Computed values

Compound & Space group & Method & Result \\
\hline
rhombohedral Sn2TeAt2 & R-3m, rhombohedral & r²SCAN+rVV10 & cell volume V (hexagonal axes, 15 atoms) 573.4 Å³; volume per atom 38.23 Å³ \\
orthorhombic Ca3Ga & Pnma, orthorhombic & r2SCAN & volume of the unit cell 536.0 Å³; number of formula units Z 4; volume per atom 33.50 Å³ \\
tetragonal Ca2Ir3AuGa4 & P-4m2, tetragonal & r2SCAN & unit cell volume (Z = 1) 184.1 Å³ \\
orthorhombic Rh3Co4 & Imm2, orthorhombic & MACE-MPA-0 (machine-learned potential) & conventional cell volume 177.0 Å³; number of atoms in the cell 14; volume per atom 12.64 Å³ \\
w-BN & P63mc, hexagonal & PW91 & unit cell volume 23.79 Å³; number of formula units Z 2 \\
hexagonal InGaS3 & P63/mmc, hexagonal & MACE-MPA-0 (machine-learned potential) & unit cell volume (10 atoms) 215.1 Å³ \\
1T-SnSe2 & - & PET-MAD-S 1.6+D3(BJ) (machine-learned potential) & unit cell volume (3 atoms) 78.24 Å³; volume per atom 26.08 Å³ \\
gamma''-NbNi3 & I4/mmm & r2SCAN & unit cell volume 96.40 Å³; number of formula units Z 2; volume per atom 12.05 Å³ \\
trigonal Ta2W & P-3m1, trigonal & r2SCAN & unit-cell volume (Z = 1) 51.63 Å³ \\
KTl2InBr4 & P2/m & PET-MAD-S 1.6 (machine-learned potential) & conventional cell volume (8 atoms) 294.1 Å³ \\
orthorhombic Sr2Mg2PdPtSi4 & C222, orthorhombic & PET-OMat-S (machine-learned potential) & unit cell volume (Z = 2) 396.6 Å³ \\
tetragonal LiMg2NTe & P4/mmm, tetragonal & PBE & unit cell volume (Z = 1) 81.15 Å³ \\